Simulation summary

PBEsol+DMFT at 600 K with a fixed double counting gives the magnesium nickel arsenide MgNi₆As₄ [P6̄m2] a magnetic ions' share of the states at the poorer edge of the gap by DMFT, taken as 0 if there is no gap or a wide band sets it of 0.00 %. r²SCAN+DMFT at 600 K gives AlMo₂B₃O₉ [P3̄] a magnetic ions' share of the states at the poorer edge of the gap by DMFT, taken as 0 if there is no gap or a wide band sets it of 82 %. PBEsol+DMFT at 600 K with J = 0.35 eV and a fixed double counting predicts that Nb3Cr3C [Fd-3m] (j: 0.35, double counting: fixed, bands: pbesol, kelvin: 600) has a magnetic ions' share of the states at the poorer edge of the gap by DMFT, taken as 0 if there is no gap or a wide band sets it of 0.00 %. PBEsol+DMFT at 600 K with a fixed double counting predicts that Ti8MnAl7 [I4/mmm] (double counting: fixed, kelvin: 600) has a magnetic ions' share of the states at the poorer edge of the gap by DMFT, taken as 0 if there is no gap or a wide band sets it of 0.00 %. PBEsol+DMFT at 600 K with a fixed double counting gives the indium chromium sulfide In₂CrS₄ [Imma] a magnetic ions' share of the states at the poorer edge of the gap by DMFT, taken as 0 if there is no gap or a wide band sets it of 0.00 % and a mean lasting moment of the Cr atoms by DMFT of 3.90 μB. r²SCAN+DMFT at 600 K gives KTc4O8 [C2/m] (double counting: following, bands: r2scan, kelvin: 600) a magnetic ions' share of the states at the poorer edge of the gap by DMFT, taken as 0 if there is no gap or a wide band sets it of 0.00 %. r²SCAN+DMFT at 600 K with J = 0.95 eV and a fixed double counting predicts that intermetallic Zr₂Ta₂Mn₃ [P6/mmm] (j: 0.95, double counting: fixed, kelvin: 600) has a magnetic ions' share of the states at the poorer edge of the gap by DMFT, taken as 0 if there is no gap or a wide band sets it of 0.00 %. r²SCAN+DMFT at 600 K with a fixed double counting gives Mo3CrRh11Pt [Amm2] a magnetic ions' share of the states at the poorer edge of the gap by DMFT, taken as 0 if there is no gap or a wide band sets it of 0.00 %.